crystal; symmetry; functional; result
K3CaHP2O8; C2/m; r²SCAN; "elastic constant (C44) 20.5 GPa; elastic constant (C55) 46.9 GPa; elastic constant (C66) 39.9 GPa; elastic constant (C15) 21.9 GPa; elastic constant (C25) -6.0 GPa; elastic constant (C35) 8.9 GPa"
AlSbO4; I41md; r²SCAN; "elastic constant (C11) 463 GPa; elastic constant (C12) 18.0 GPa; elastic constant (C13) 143 GPa; elastic constant (C33) 491 GPa; elastic constant (C44) 139 GPa; elastic constant (C66) 62.8 GPa"